Simulation summary

Formula	Space group	Case	Method	Result
NaBaP3O9	P212121, #19	r2SCAN-optimized structure	G0W0 from r2SCAN, plus r2SCAN's shift by spin-orbit coupling	calculated least direct gap 9.26 eV
CsTlTe2	I4/mcm, #140	-	HSE06	calculated least direct gap 1.52 eV; calculated band gap with spin-orbit coupling 0.65 eV; calculated least direct gap with spin-orbit coupling 1.48 eV